Computed values

crystal & symmetry & system & functional & remark & result \\
\hline
stannite-type Cu$_2$MnGeTe$_4$ & - & - & r2SCAN+rVV10 shifted to the HSE06 gap & - & refractive index at long wavelengths 3.46; electronic permittivity 12.0; refractive index at 589 nm 3.08; birefringence at long wavelengths 0.214; birefringence at 589 nm 0.175; onset of direct absorption at 1 per μm 0.89 eV \\
La6YS8 & Fm-3m & - & r2SCAN+rVV10 & - & electrons per atom (filled shells, La 5d) 2.0; electrons per atom (filled shells, La 4f) 0.2; band centre from the Fermi level (filled shells, La 4f) -2.88 eV; electrons per atom (filled shells, Y 4d) 1.8; electrons per atom (filled shells, S 3p) 4.6; band centre from the Fermi level (filled shells, S 3p) -4.45 eV \\
Ni2InTe3 & P-3m1 & - & r2SCAN+rVV10 & - & bulk modulus 53 GPa \\
orthorhombic Zr$_3$CuO & Cmcm & dilute limit of Al doping & r²SCAN & it replaces Cu; with a chemical potential of -0.34 eV for the replaced atom & heat of solution from its element -0.81 eV \\
HfTc2O6 & C2/m & - & r²SCAN & - & density 7.68 g/cm³; energy above competing phases 45 meV/atom; cohesive energy 6.33 eV/atom \\
Hf4TiC5 & R-3m & - & r²SCAN & - & formation energy -1.0 eV per atom \\
rhombohedral Cs$_3$Hg$_2$MnCl$_9$ & R-3m & - & r2SCAN with spin–orbit coupling & - & magnetic anisotropy constant 0.026 MJ/m³; magnetic anisotropy energy 0.070 meV per magnetic atom \\
triclinic C$_9$H$_{11}$AlO$_2$S & P-1 & - & r2SCAN+rVV10 & - & mean Bader basin volume (Al) 4.5 Å³; mean Bader basin volume (H) 7.0 Å³; mean Bader basin volume (C) 11.9 Å³; mean Bader basin volume (O) 16.5 Å³; mean Bader basin volume (S) 24.5 Å³ \\
tetragonal ZnAu$_2$GeTe$_4$ & I-42m & - & r2SCAN+rVV10 & - & field gradient Vzz (Zn) 1.67 ×10²¹ V/m²; field gradient's asymmetry (Zn) 0.00; quadrupole coupling size (Zn) 4.93 MHz; highest NQR line (Zn) 1.48 MHz; field gradient Vzz (Ge) 1.35 ×10²¹ V/m²; field gradient's asymmetry (Ge) 0.00 \\
Y2Pd6As3 & P-62m & - & r²SCAN & - & field gradient Vzz (Y) 3.87 ×10²¹ V/m²; field gradient's asymmetry (Y) 0.00; field gradient Vzz (As) -0.58 ×10²¹ V/m²; field gradient's asymmetry (As) 0.72; quadrupole coupling size (As) 4.34 MHz; highest NQR line (As) 2.35 MHz \\
triclinic AgSBr$_3$ & P-1 & - & r2SCAN+rVV10 & - & site moments (Ag) -0.03 μB; site moments (S) 0.17 μB \\
rhombohedral MnRu$_2$Sb & R-3m & - & N12 & - & volume 15 Å³ per atom \\